DFT results

Y3MgCo2 [P4/mmm] | r²SCAN | permittivity at 633 nm (ε1) 4.5 | permittivity at 633 nm (ε2) 18
InNbS2 [#194] | r²SCAN | permittivity at 633 nm (ε1) 8.6 | permittivity at 633 nm (ε2) 9.7
La2MgNi2 [Cmmm] | r²SCAN | permittivity at 633 nm (ε1) -5.5 | permittivity at 633 nm (ε2) 17
Mg2Ag6In [#136] | r²SCAN | permittivity at 633 nm (ε1) -14 | permittivity at 633 nm (ε2) 11
CaCu5P2 [#71] | r²SCAN | permittivity at 633 nm (ε1) 2.8 | permittivity at 633 nm (ε2) 6.3
Y3Au3Al8 [#12] | r²SCAN | permittivity at 633 nm (ε1) 0.27 | permittivity at 633 nm (ε2) 24
Sc6Ag5 [#71] | r²SCAN | permittivity at 633 nm (ε1) -2.9 | permittivity at 633 nm (ε2) 8.1
Y2AlB2 [#65] | r²SCAN | permittivity at 633 nm (ε1) 7.1 | permittivity at 633 nm (ε2) 14
TiVB2 [#38] | r²SCAN | permittivity at 633 nm (ε1) 5.0 | permittivity at 633 nm (ε2) 20
C15 LaRh2 [Fd-3m] | r²SCAN | permittivity at 633 nm (ε1) -11 | permittivity at 633 nm (ε2) 25
famatinite-type Cu3AsSe4 | r²SCAN | permittivity at 633 nm (ε1) 7.5 | permittivity at 633 nm (ε2) 8.1
CaLaPd4 [#216] | r²SCAN | permittivity at 633 nm (ε1) -8.7 | permittivity at 633 nm (ε2) 18
MgCu5 [#65] | r²SCAN | permittivity at 633 nm (ε1) -12 | permittivity at 633 nm (ε2) 4.5
Au4Bi3Sb [#221] | r2SCAN+rVV10 | permittivity at 633 nm (ε1) -22 | permittivity at 633 nm (ε2) 28
LaPt2Zn4 [P42/mnm] | r²SCAN | permittivity at 633 nm (ε1) -8.1 | permittivity at 633 nm (ε2) 19
Y4AsTe3 [#139] | r2SCAN+rVV10 | permittivity at 633 nm (ε1) 0.79 | permittivity at 633 nm (ε2) 2.2
LaTi2Rh2 [#139] | r²SCAN | permittivity at 633 nm (ε1) 2.8 | permittivity at 633 nm (ε2) 22
LaZn6Ga2 [P4/mmm] | r²SCAN | permittivity at 633 nm (ε1) -8.1 | permittivity at 633 nm (ε2) 34
Sc2CoGe3 [Cm] | r²SCAN | permittivity at 633 nm (ε1) 0.39 | permittivity at 633 nm (ε2) 24
BaCa2Ag2Sn2 [#166] | r²SCAN | permittivity at 633 nm (ε1) 10 | permittivity at 633 nm (ε2) 20
Cu2AuSi [#47] | r²SCAN | permittivity at 633 nm (ε1) -15 | permittivity at 633 nm (ε2) 16
HfSnS2 [#166] | r²SCAN | permittivity at 633 nm (ε1) -2.5 | permittivity at 633 nm (ε2) 6.9
Sc3CSb [#221] | r²SCAN | permittivity at 633 nm (ε1) 1.8 | permittivity at 633 nm (ε2) 8.7
YNiSiN [#129] | r²SCAN | permittivity at 633 nm (ε1) 4.1 | permittivity at 633 nm (ε2) 4.7
Sc3AuGe3 [#12] | r²SCAN | permittivity at 633 nm (ε1) 5.9 | permittivity at 633 nm (ε2) 18
LaPt3In3 [#176] | r²SCAN | permittivity at 633 nm (ε1) -4.4 | permittivity at 633 nm (ε2) 15
Hf2SnSb3 [P-4m2] | r²SCAN | permittivity at 633 nm (ε1) 14 | permittivity at 633 nm (ε2) 20
Ca2Au2Ga3 [#12] | r²SCAN | permittivity at 633 nm (ε1) -12 | permittivity at 633 nm (ε2) 18
SrPtGa2 [Cmcm] | r²SCAN | permittivity at 633 nm (ε1) -7.4 | permittivity at 633 nm (ε2) 16
Pu2TcAu [#123] | r²SCAN | permittivity at 633 nm (ε1) -0.96 | permittivity at 633 nm (ε2) 27
La8Ge3PTe4 [#166] | r2SCAN+rVV10 | permittivity at 633 nm (ε1) 6.6 | permittivity at 633 nm (ε2) 6.6
ScIrSi [#62] | r²SCAN | permittivity at 633 nm (ε1) 12 | permittivity at 633 nm (ε2) 15